compound & space group & case & theory & remark & result \\
\hline
MgNi5Sn & P4/mmm & - & r2SCAN & - & bulk modulus 144 GPa \\
Hg3CdS4 & P-43m & - & rSCAN & - & calculated bandgap energy 0.2 eV \\
tetragonal BrIInRb & P4/mmm & - & r²SCAN+rVV10 & - & VBM-referenced center of mass of the occupied I 5p partial DOS -2.27 eV; Br 4p orbital occupancy per atom 5.5; VBM-referenced center of mass of the occupied Br 4p partial DOS -2.41 eV \\
cubic palladium triphosphide & Im$\bar{3}$ & - & r2SCAN & - & orientation-averaged linear expansion coefficient α(300 K) 8.6 ppm/°C; average linear CTE (300–1000 K) 9.6 ppm/°C; mean linear CTE at 300 K (full QHA) 9.0 ppm/°C; electronic contribution to the thermal expansion coefficient 0.1 ppm/°C; thermodynamic Gruneisen parameter (300 K) 1.39; (∂P/∂T)_V at 300 K 2.9 MPa/K \\
orthorhombic ordered NaBr$_{0.8}$Cl$_{0.2}$ & Immm & - & HSE06 & - & calculated bandgap energy 5.5 eV \\
tetragonal FeLiO$_{6}$Pu & P4$_{2}$nm & - & r2SCAN & - & E_above_hull 91 meV/atom; atomisation energy per atom 4.93 eV atom⁻¹; ρ 6.49 g/cm^3; DFT+SOC formation energy -2.046 eV atom⁻¹ \\
tungstenite (tungsten disulphide) & P6$_{3}$/mmc & W$_\text{S}$ center, in the growth limit that most favours this defect & r²SCAN+rVV10 with HSE06 band edges & - & formation energy for E$_{F}$ in the middle of the band gap 5.05 eV \\
monoclinic C$_{6}$Nb$_{5}$Ti & C2/m & - & r2SCAN & - & rigidity modulus 213 GPa; E 518 GPa; Poisson's ratio 0.22; ρ 7.30 g/cm^3; B 305 GPa; universal anisotropy 0.14 \\
Sc6Ni2Pt & Immm & - & r2SCAN & - & PDOS(E$_{F}$) of scandium 3d orbitals per eV per atom of Sc 0.96; PDOS(E$_{F}$) of nickel 3d orbitals per eV per atom of Ni 0.35; PDOS(E$_{F}$) of platinum 5d orbitals per eV per atom of Pt 0.13 \\
monoclinic P$_{2}$Se & C2/m & - & HSE06 & - & calculated E$_{g}$^dir 1.22 eV; calculated band-gap energy (incl. SOC) 1.08 eV \\
4H-SiC & P63mc & Co on C's site, site 2a at 0 0 0.19 & DD-RSH-CAM & further charges may be stable & E$_{rel}$ (h⁺ capture at q = +1) 0.60 eV; avg. phonon energy (h⁺ capture at q = +1) 71 meV; S (Huang–Rhys, lower bound) for h⁺ capture at q = +1 8.4 \\
orthorhombic Bi$_{2}$O$_{6}$Se & Ccce & - & r²SCAN+D4 & - & frequency of the lowest Γ-point optical mode (negative values denote imaginary frequencies) 44.05 cm^-1; mean clamped-ion dielectric constant 5.094; direction-averaged n(0) 2.257 \\
tetragonal AgCo$_{8}$ & I4/mmm & - & PBEsol+DMFT & - & largest paramagnetic-state d-shell local moment at long times 0.917 μB; largest instantaneous d-shell magnetic moment 1.650 μB; quasiparticle mass enhancement 1/Z 2.417 \\
monoclinic Ba$_{3}$Ge$_{4}$Zn$_{2}$ & C2/m & - & r2SCAN & - & bulk modulus 47 GPa \\
orthorhombic ordered Ga$_{0.2}$Al$_{0.8}$Sb & Imm2 & Si$_\text{Ga}$ center, in the growth limit that most favours this defect & r²SCAN+rVV10 with HSE06 band edges & - & formation energy in the +1 charge state with the Fermi level at the valence band maximum 0.10 eV; formation energy in the 0 charge state with the Fermi level at the valence band maximum 1.61 eV; formation energy in the -1 charge state with the Fermi level at the valence band maximum 2.85 eV; formation energy in the -2 charge state with the Fermi level at the valence band maximum 4.98 eV \\
tetragonal Pd$_{6}$VY & P4/mmm & - & r2SCAN & metallic, and in good metals electrons carry most of the heat & Pugh's ratio B/G 2.27; compressional wave velocity 4.92 km/s; transverse speed of sound 2.60 km/s; average sound velocity 2.90 km/s; Debye temperature 344 K; lower limit of lattice thermal conductivity 0.89 W/m-K \\